PET-OMat-S (machine-learned potential) predicts that rhombohedral VFe3O6 (space group R3) (remark: not the ground state) has a cell volume per atom of 10.6 Å³ per atom. r2SCAN+U gives orthorhombic Bi2FeIrO8 (space group Cmmm) a cell volume per atom of 12.7 Å³ per atom. mBEEF predicts that cubic CaZnAl4 (space group F-43m) has a cell volume per atom of 19.6 Å³ per atom. r2SCAN predicts that monoclinic Cu2HgSiTe2S2 (space group C2) has a cell volume per atom of 23.3 Å³ per atom. PBEsol gives monoclinic ordered ZnS0.5Se0.5 (space group Pm) a cell volume per atom of 20.8 Å³ per atom. PET-MAD-S 1.6 (machine-learned potential) predicts that orthorhombic MgScNO (space group Pbcm) (at 6 GPa) has a cell volume per atom of 11.8 Å³ per atom. PBEsol predicts that tetragonal AlB4N5 (space group I-4m2) (at 10 GPa) has a cell volume per atom of 6.5 Å³ per atom. LDA gives hexagonal YScCSe (space group P-6m2) a cell volume per atom of 17.2 Å³ per atom. r2SCAN predicts that monoclinic CeO(SeO4) (space group C2/c) has a cell volume per atom of 17.3 Å³ per atom. r2SCAN-L gives Hf3B4 (space group Immm) a cell volume per atom of 11.6 Å³ per atom. PET-OMAD-S+D3(BJ) (machine-learned potential) gives Li8Ba2Bi3Sb (space group Pm) a cell volume per atom of 23.2 Å³ per atom. r2SCAN gives tetragonal AuCu2VSe4 (space group P-42m) a cell volume per atom of 23.4 Å³ per atom. r2SCAN gives trigonal Be3Zn5S8 (space group P3m1) a cell volume per atom of 17.7 Å³ per atom. r2SCAN predicts that orthorhombic Sr3Co2Sn7 (space group Cmmm) has a cell volume per atom of 25.6 Å³ per atom. r2SCAN predicts that cubic MnZn4 (space group Im-3m) (remark: not the ground state) has a cell volume per atom of 18.8 Å³ per atom. r2SCAN predicts that tetragonal CaLaGa2 (space group P4/mmm) has a cell volume per atom of 25.6 Å³ per atom.